When Cu2ZrF8 in I222 is calculated with r2SCAN+U, the unit cell volume is 271.3 Å³, the number of formula units Z is 2 and the volume per atom is 12.33 Å³. We ran PET-MAD-S 1.6+D3(BJ) (machine-learned potential) on Cd3PI3 in Pm and found that its unit cell volume (7 atoms) is 247.8 Å³ and its volume per atom is 35.40 Å³.